formula & symmetry & functional & result \\
\hline
Ca2HgBr6 & C2/m & r2SCAN+D3(BJ)-ATM & unit cell volume 569.7 Å³; number of formula units Z 2; volume per atom 31.65 Å³ \\
orthorhombic CdZn$_{3}$Se$_{3}$Te & Imm2, orthorhombic & Stillinger-Weber (force field) & unit cell volume 813.4 Å³; number of formula units Z 4; volume per atom 25.42 Å³ \\
Rh & - & GGA-PBE & unit cell volume 56.16 Å³; number of atoms in the cell 4; volume per atom 14.04 Å³ \\
monoclinic ScWO$_{4}$ & P2/c, monoclinic & r2SCAN+U & unit cell volume (Z = 2) 137.3 Å³; volume per atom 11.44 Å³ \\
orthorhombic Ta$_{3}$Pd & Cmmm, orthorhombic & GGA-PBEsol & unit cell volume 134.2 Å³; number of formula units Z 2 \\
AgCuHgSnS4 & I-4 & HSE06 hybrid DFT & unit cell volume 370.2 Å³; number of atoms in the cell 16; volume per atom 23.14 Å³ \\
tetragonal Ho$_{2}$Tl$_{3}$ & P4/m, tetragonal & r2SCAN meta-GGA & unit cell volume 264.6 Å³; number of atoms in the cell 10 \\
FePt4Pd & P4/mmm & EAM (force field) & unit cell volume 85.04 Å³; number of atoms in the cell 6; volume per atom 14.17 Å³ \\